Calculated properties

La2 Mn1 N1 Zn1 [P4/mmm] by r²SCAN => shear modulus 48.6 GPa, Young's modulus 121 GPa, Poisson ratio 0.25, density 6.43 g/cm³, hydrostatic bulk modulus 79.3 GPa, universal anisotropy index 0.67
Ag2GaAl2 [R-3m] by r²SCAN => width of hyperbolic range 0.00 eV, mean interband ε2 from 800 to 2500 nm 76
Ga1 Rh4 Sc2 Zn1 [P4/mmm] by r²SCAN => vibrational free energy (50 K) 32 meV/atom, vibrational free energy (100 K) 29 meV/atom, vibrational free energy (200 K) 12 meV/atom, vibrational free energy (298 K) -16 meV/atom, vibrational free energy (600 K) -145 meV/atom, vibrational free energy (1000 K) -374 meV/atom
Ag1 Au1 Ca1 Ge1 S4 [C2] by PBEsol => lattice constant a 9.558 Å, lattice constant b 7.042 Å, lattice constant c 6.591 Å, density 5.153 g/cm³, mean distance to the nearest neighbour 2.352 Å, β of the conventional cell 127.5 °
Ca2 Zn1 [I4/mmm] by r²SCAN => shear modulus 18.2 GPa, Young's modulus 44.5 GPa, Poisson ratio 0.22, density 2.66 g/cm³, hydrostatic bulk modulus 26.5 GPa, universal anisotropy index 0.12
Bi1 F6 Y1(100) [Fm-3m], outermost layer F, subsurface YBiF4 by r²SCAN => filled surface states above valence top 0.13 eV, empty surface states below conduction bottom 0.56 eV, tensile surface stress averaged over directions 0.9 N/m
Fe1 Ni1 P2 Sc1 [I-4m2] by r²SCAN => mean Bader basin volume (Sc) 10.6 Å³, mean Bader basin volume (Fe) 11.1 Å³, mean Bader basin volume (Ni) 11.2 Å³, mean Bader basin volume (P) 16.0 Å³
P63/mcm Ti5Si3(10-10) on Pna21 CdP2(100) by r2SCAN+rVV10 => shortest distance across 2.33 Å, interface dipole 0.05 eV
Y7Sc4VN12 [Cm] by r2SCANh => net moment 0.00 μB/atom
Cr2 O8 P2 Zn1 [C2/c] by r2SCAN+U => largest atomic moment 3.14 μB, magnetisation 0.00 T, lead of parallel spins over the best other order -23 meV per magnetic atom
Sr5Ge3 [I4/mcm] by r2SCAN + SOC (remark: The undoped crystal's own electrons and holes change the coefficient by 10 μV/K or more up to 10²¹ per cm³ at 300 K, up to 10²¹ at 600 K and up to 10²¹ at 900 K, and the second set's often at heavier doping and lower temperature too. Those values, of which some even have their sign reversed, hang on the overlap, and on giving electrons and holes the same relaxation time. r2SCAN can close a real gap. HSE06 gives these bands no gap) => undoped carriers of each sign (300 K) 3e+20 per cm³, undoped carriers of each sign (600 K) 3.9e+20 per cm³, undoped carriers of each sign (900 K) 5.3e+20 per cm³
CaPdIn2 [Cmcm], dilute Al solute by r²SCAN (remark: it replaces In; with a chemical potential of -0.55 eV for the replaced atom) => heat of solution from its element -0.43 eV
marcasite-type iron diselenide [Pnnm], 57Fe Mössbauer spectroscopy by r²SCAN => isomer shift against α-iron (Fe) 0.38 mm/s, quadrupole splitting (Fe) -0.49 mm/s, field gradient Vzz (Fe) -2.68 ×10²¹ V/m², field gradient's asymmetry (Fe) 0.84
S4 V1 Zr2 [C2/m] by r²SCAN => net moment 0.00 μB/atom
H1 K1 Rb2 Te1 [P4/mmm] by r2SCAN+rVV10 => hole mass (in the ab plane) 2.8 m_e, hole mass (along c) 0.46 m_e
Ir1 Mg1 Ru1 Sb1 [F-43m] by r²SCAN => energy of formation -0.26 eV/atom